{"compound": "inverse perovskite Tb3InN", "method": "r2SCAN meta-GGA", "mean Tb on-site force constant [N/m]": 122, "mean In on-site force constant [N/m]": 75, "mean N on-site force constant [N/m]": 134}
{"compound": "K2PuSnS4", "space_group": "P2/m", "method": "r2SCAN+rVV10", "E_hull [meV atom⁻¹]": 39, "cohesive energy E_c [eV per atom]": 4.09, "ρ [g/cc]": 4.49, "formation energy with SOC [eV per atom]": -1.424}
{"compound": "I6 Sn2 V1", "space_group": "C2/m, no. 12", "method": "r2SCAN+rVV10", "softest optical mode frequency at q = 0 (negative if unstable) [cm⁻¹]": 17.42}
{"compound": "NbFeNiRu", "space_group": "Pmmm", "method": "r2SCAN meta-GGA", "number of electrons in occupied 4d states per Ru atom": 7.4, "E_F-referenced center of mass of the occupied Ru 4d partial DOS [eV]": -2.80}
{"compound": "S1 Se1 Sn1", "space_group": "P2, no. 3", "method": "r2SCAN+D3(BJ)", "G_Hill [GPa]": 11.39, "Hill-averaged Young's modulus [GPa]": 29.52, "ν_H": 0.296}
{"compound": "Br3 F1 Mn2", "space_group": "C2/m, no. 12", "method": "HSE06 hybrid DFT", "computed minimum direct energy gap [eV]": 4.36}
{"compound": "Cs2K4Fe2O5", "space_group": "C2/m", "method": "r2SCAN+U", "bulk elastic modulus [GPa]": 37}
{"compound": "C5 Ca4 Ni2 Ru1", "space_group": "C2/m, no. 12", "method": "r2SCAN meta-GGA", "computed electronic band gap [eV]": 0.00}
{"compound": "C19H20INO3", "space_group": "P1, no. 1", "method": "r2SCAN+rVV10", "bulk elastic modulus [GPa]": 13}
{"compound": "Ga1 In1 La2 Ni4", "space_group": "P-3m1, no. 164", "method": "r2SCAN meta-GGA", "L* (CIELAB colour)": 79, "CIELAB a* (+ red, − green)": -1, "CIELAB b* (+ yellow, − blue)": 8, "CIE 1976 a,b chroma": 8}
{"compound": "Os3 Pa2 Si1", "space_group": "R-3m, no. 166", "method": "r2SCAN meta-GGA", "plasma energy [eV]": 3.02, "RMS Fermi velocity [×10⁵ m/s]": 2.35, "ρλ [×10⁻¹⁶ Ω m²]": 15.0, "minimum unscreened plasma frequency [eV]": 2.58, "Drude plasma energy (maximum over directions) [eV]": 3.75, "resistivity scaling figure of merit ρλ for the best axis [×10⁻¹⁶ Ω m²]": 11.0}
{"compound": "Mn1 O1", "space_group": "P4/nmm, no. 129", "method": "r2SCAN+U+rVV10", "ΔH_f [eV per atom]": -1.70, "lab value": "Mn1 O1 (cubic, Fm-3m): formation enthalpy -385.1 kJ/mol (298 K)"}
{"compound": "H4 N2 Te1 Zn1", "space_group": "P21, no. 4", "method": "HSE06 hybrid DFT", "computed E_g (monolayer) [eV]": 2.61}
{"compound": "C4H11GaN2S2", "space_group": "P21/c, no. 14", "method": "r2SCAN+rVV10", "N–H nearest-neighbor distance [angstrom]": 1.02, "H–C nearest-neighbor distance [angstrom]": 1.09, "Ga–S nearest-neighbor distance [angstrom]": 2.27, "H–S nearest-neighbor distance [angstrom]": 2.29}
{"compound": "Ge1 Hf3 O8", "space_group": "P-43m, no. 215", "system": "native O interstitial", "method": "r2SCAN with HSE06 band edges", "remark": "further charges may be stable", "zero-phonon line energy E_ZPL for capture of an electron by the defect with charge 0 [eV]": 3.33, "classical ΔE_b for nonradiative electron capture at charge 0 [eV]": 0.00}
{"compound": "Au2 S4 Si1 Zn1", "space_group": "Pmn21, no. 31", "system": "-3.6% biaxial strain in the (001) plane, other dimensions held", "method": "TASK", "computed electronic band gap [eV]": 2.41}
{"compound": "Ge4 Lu1 Nb1", "space_group": "Amm2, no. 38", "method": "PET-OMAD-S (machine-learned potential)", "softest optical mode frequency at q = 0 (negative if unstable) [cm⁻¹]": 86.33}
{"compound": "Au4 Si2 Y1", "space_group": "Cmmm, no. 65", "method": "r2SCAN meta-GGA", "bulk elastic modulus [GPa]": 124}
{"compound": "Pd1 Pt2 Si1", "space_group": "Cmcm, no. 63", "method": "r2SCAN meta-GGA", "principal component of the electric field gradient at the palladium site [×10²¹ V/m²]": -5.01, "η_Q(Pd)": 0.58, "absolute value of eQV_zz/h at the palladium nucleus [MHz]": 80.0, "highest nuclear quadrupole resonance frequency of palladium [MHz]": 22.7, "principal component of the electric field gradient at the silicon site [×10²¹ V/m²]": 1.60}
{"compound": "anticotunnite Cs2S(110) slab", "system": "13.5 Å film", "method": "HSE06 hybrid DFT", "computed electronic band gap [eV]": 2.29}
{"compound": "Hf1 Se2 Sn1 Te2", "space_group": "P-3m1, no. 164", "system": "-3.6% uniaxial strain along [0001]", "method": "r2SCAN+D3(BJ)", "mean lateral strain ε_lat [%]": 0.481}
{"compound": "Ir4Si5", "space_group": "P-4c2", "method": "r2SCAN meta-GGA", "computed spin-orbit-corrected direct band-gap energy [eV]": 0.45}
{"compound": "Ba2PdPt4Sn3", "space_group": "P-4m2", "method": "r2SCAN meta-GGA", "principal component of the electric field gradient at the barium site [×10²¹ V/m²]": -1.59, "η_Q(Ba)": 0.82, "absolute value of eQV_zz/h at the barium nucleus [MHz]": 9.06, "highest nuclear quadrupole resonance frequency of barium [MHz]": 5.01, "η_Q(Pd)": 0.00}
{"compound": "Cs1 Cu1 F6 Fe1", "space_group": "P1, no. 1", "method": "r2SCAN+U", "n-type DOS effective mass [m₀]": 19, "effective density of states in the conduction band at room temperature [per cm³]": 2.1e+21, "ΔE to next CB (same spin) [eV]": 0.33, "hole effective mass [m₀]": 24, "DOS effective mass m*_DOS (holes) [m₀]": 12, "effective density of states for holes at room temperature [per cm³]": 1.1e+21}